crystal	symmetry	functional	remark	result	measured
Ba₂FeNbO₆	Fm-3m, no. 225	r²SCAN+U	-	isochoric molar heat capacity at 50 K 36 J/(mol K); isochoric molar heat capacity at 100 K 96 J/(mol K); isochoric molar heat capacity at 200 K 171 J/(mol K); isochoric molar heat capacity at 298 K 205 J/(mol K); isochoric molar heat capacity at 600 K 236 J/(mol K); isochoric molar heat capacity at 1000 K 244 J/(mol K)	-
InMn₃Ni₁₂	P4/mmm, no. 123	r2SCAN	-	distance to the convex hull 24 meV atom⁻¹; energy of cohesion 4.40 eV/atom; electronic DOS g(EF) 0.46 per eV per atom; Sommerfeld constant without mass enhancement 17.4 mJ/(mol K²); volumetric mass density 8.84 g cm⁻³	-
GeYZn	P6₃/mmc, no. 194	r2SCAN	-	distance to the convex hull 35 meV atom⁻¹; energy of cohesion 3.90 eV/atom; electronic DOS g(EF) 0.44 per eV per atom; Sommerfeld constant without mass enhancement 3.12 mJ/(mol K²); volumetric mass density 6.22 g cm⁻³	-
BaO₈PtV₂	P-3, no. 147	r2SCAN	-	phonon entropy Sph(50 K) 25 J/(mol K); phonon entropy Sph(100 K) 76 J/(mol K); phonon entropy Sph(200 K) 172 J/(mol K); phonon entropy Sph(298 K) 251 J/(mol K); phonon entropy Sph(600 K) 424 J/(mol K); phonon entropy Sph(1000 K) 568 J/(mol K)	-
AuCu₂Ge₄	C2/m, no. 12	r2SCAN	-	distance to the convex hull 158 meV atom⁻¹; energy of cohesion 3.68 eV/atom; electronic DOS g(EF) 0.36 per eV per atom; Sommerfeld constant without mass enhancement 5.95 mJ/(mol K²); volumetric mass density 8.53 g cm⁻³; heat of formation with spin-orbit effects included 0.133 eV/atom	-
La₂Sn₅	Cmmm, no. 65	r2SCAN	-	distance to the convex hull 0.0 meV atom⁻¹; energy of cohesion 4.09 eV/atom; electronic DOS g(EF) 0.37 per eV per atom; Sommerfeld constant without mass enhancement 6.02 mJ/(mol K²); volumetric mass density 7.25 g cm⁻³; heat of formation with spin-orbit effects included -0.643 eV/atom	-
hexagonal WSi2	P6222	PBEsol	-	entropy at 298.15 K 67.11 J/(mol K)	WSi2 (I4/mmm): standard entropy 15.3 cal/(mol K) (298 K)
amorphous iron-zirconium-boron (61 at.% Fe, 15 at.% Zr and 24 at.% B)	-	r2SCAN	a learned potential made the glass	lattice vibrational entropy at 300 K 3.05 k_B per atom; zero-point energy per atom 49.5 meV atom⁻¹	-
Al₁₀Ru₂U	Cmcm, no. 63	r2SCAN	-	distance to the convex hull 0.0 meV atom⁻¹; energy of cohesion 4.65 eV/atom; electronic DOS g(EF) 0.36 per eV per atom; Sommerfeld constant without mass enhancement 11.0 mJ/(mol K²); volumetric mass density 5.63 g cm⁻³; heat of formation with spin-orbit effects included -0.494 eV/atom	Sommerfeld coefficient 22 mJ/(mol K²) (YbFe2Al10 type, single crystal, approximate, specific heat)
MgPt₂Ti₂	P4/mbm, no. 127	PBEsol+DMFT	-	Sommerfeld constant 7.255 mJ/(mol K²)	-
non-crystalline SiC:H (38 at.% Si, 53 at.% C and 9 at.% H, ρ = 2.538 g/cm³)	-	r²SCAN+rVV10	a learned potential made the glass	lattice vibrational entropy at 300 K 1.121 k_B per atom; zero-point energy per atom 124 meV atom⁻¹	-
EuCuScS3	P21/m	r2SCAN	-	distance to the convex hull 10 meV atom⁻¹; energy of cohesion 5.00 eV/atom; electronic DOS g(EF) 0.29 per eV per atom; Sommerfeld constant without mass enhancement 4.08 mJ/(mol K²); volumetric mass density 4.89 g cm⁻³	-
Bi₄CuRh₃Sr₂	P-4m2, no. 115	r²SCAN+rVV10	-	distance to the convex hull 78 meV atom⁻¹; energy of cohesion 3.98 eV/atom; electronic DOS g(EF) 0.61 per eV per atom; Sommerfeld constant without mass enhancement 14.4 mJ/(mol K²); volumetric mass density 9.60 g cm⁻³; heat of formation with spin-orbit effects included -0.369 eV/atom	-
AcAuGa6	P4/mmm	r2SCAN	-	distance to the convex hull 0.0 meV atom⁻¹; energy of cohesion 3.47 eV/atom; electronic DOS g(EF) 0.22 per eV per atom; Sommerfeld constant without mass enhancement 4.16 mJ/(mol K²); volumetric mass density 8.61 g cm⁻³; heat of formation with spin-orbit effects included -0.474 eV/atom	-
Al₄ScY₃	P4/mmm, no. 123	r2SCAN	-	distance to the convex hull 42 meV atom⁻¹; energy of cohesion 4.29 eV/atom; electronic DOS g(EF) 0.35 per eV per atom; Sommerfeld constant without mass enhancement 6.56 mJ/(mol K²); volumetric mass density 3.90 g cm⁻³	-
Ag₇Au₃Zn	P3m1, no. 156	r2SCAN	-	distance to the convex hull 87 meV atom⁻¹; energy of cohesion 2.90 eV/atom; electronic DOS g(EF) 0.21 per eV per atom; Sommerfeld constant without mass enhancement 5.5 mJ/(mol K²); volumetric mass density 11.85 g cm⁻³; heat of formation with spin-orbit effects included -0.003 eV/atom	-